Computed values

When Au3PdMg4 (R-3m, No. 166) is calculated with r2SCAN, the bulk modulus is 95 GPa. When BiAg5O5 (C2/m, No. 12) is calculated with MACE-MPA-0 (machine-learned potential), the bulk modulus is 53 GPa. When InRh4Sr2Ge3 (P-4m2, No. 115) is calculated with r2SCAN, the bulk modulus is 113 GPa. We ran MACE-MPA-0 (machine-learned potential) on TiNbZrN3 (P6_322, No. 182) and found that its bulk modulus is 289 GPa. When Al2CoV (P4/mmm, No. 123) is calculated with r2SCAN, the bulk modulus is 158 GPa. When Ba2ZnO2ClBr (I4mm) is calculated with PBEsol, the bulk modulus is 46 GPa. We ran r2SCAN on YOF (Fddd, No. 70) and found that its bulk modulus is 135 GPa. We ran r2SCAN on Nb5MoSn2 (P-4m2) and found that its bulk modulus is 180 GPa. When monoclinic MnBiO3 (C2/c, No. 15) is calculated with r2SCAN+U, the bulk modulus is 105 GPa. We ran r2SCAN on AlGaRh2 (Fm-3m, No. 225) and found that its bulk modulus is 216 GPa. When C12H10Br4 (P-1, No. 2) is calculated with r2SCAN+rVV10, the bulk modulus is 12 GPa. When ZnKP (P-6m2, No. 187) (constrained to the RbZnP lattice) is calculated with BEEF-vdW, the bulk modulus is 28 GPa. We ran PBEsol on W2Si (Fddd, No. 70) and found that its bulk modulus is 297 GPa. We ran SevenNet-l3i5 (machine-learned potential) on Ga2Zn2YNa (P-3m1, No. 164) and found that its bulk modulus is 33 GPa. When MnBa2Se2F2 (P-4m2, No. 115) is calculated with r2SCAN, the bulk modulus is 50 GPa. We ran r2SCAN on Ga3ZnY4 (Imm2, No. 44) and found that its bulk modulus is 70 GPa. When ThGeSe (I4/mmm, No. 139) is calculated with r2SCAN, the bulk modulus is 95 GPa. We ran r2SCAN on SnCaSe2 (P4/mmm, No. 123) and found that its bulk modulus is 53 GPa. When SrGa2(SeO3)4 (P-1) is calculated with r2SCAN, the bulk modulus is 61 GPa. When Cu4IrZr5 (P4/mmm, No. 123) is calculated with r2SCAN, the bulk modulus is 137 GPa. We ran PBEsol on Ga2Al2P3Bi (P3m1, No. 156) and found that its bulk modulus is 69 GPa. We ran r2SCAN on Ba2AsF7 (C2/c, No. 15) and found that its bulk modulus is 19 GPa. When CoVMn2Mo2 (C2/m, No. 12) is calculated with PET-OMat-S (machine-learned potential), the bulk modulus is 234 GPa. We ran PBEsol on InHgPTe (R3m, No. 160) and found that its bulk modulus is 52 GPa.